Calculated properties

At the r2SCAN level, ZnIn2SiN4 [I-42m] shows a lowest Γ-point phonon frequency excluding acoustic modes (imaginary reported as negative) of 145.5 cm-1.
At the r2SCAN level, a film of ZrN on Ge(110) shows a specific interfacial energy of 1.38 J/m^2.
According to r2SCAN, BiSc4N3 [P63/mmc] has a plasma frequency of 4.42 eV, an rms band velocity at the Fermi level of 5.75 ×10⁵ m/s, a product of resistivity and mean free path of 16.3 ×10⁻¹⁶ Ω m², a lowest free-carrier plasma energy of 2.53 eV, a Drude plasma energy (maximum over directions) of 5.11 eV and an electrical resistivity times electron mean free path (ρ·λ) for transport along the best axis of 12.8 ×10⁻¹⁶ Ω m².
According to MS0, Mg3BN3 [P4/mmm] (+2.4% uniaxial strain along [001], other dimensions held) has a strain energy Es of 4.897 meV/atom and a uniaxial stress (+ tensile, − compressive) of 6.516 GPa.